DFT results

When ZrCuZn5 (112) (P4/mmm, No. 123) is calculated with RPBE, the RPBE molecular adsorption energy of CO2 is -0.43 eV.